Simulation summary

Q: What does r2SCAN give for Ca3ScAlSb4 (P-4m2, No. 115)?
A: The magnetic moment is 0.00 μB per formula unit.

Q: What does HSE06 give for CuTlSi2As4 (I-4, No. 82)?
A: The total spin moment is 0.00 μB per formula unit.

Q: What does r2SCANh give for Lu12AuTa3O28 (P-1, No. 2)?
A: The magnetic moment is 0.00 μB/formula unit.

Q: What does r2SCAN give for Ca4CdO5 (I4/m, No. 87)?
A: The magnetic moment per formula unit is 0.00 μB.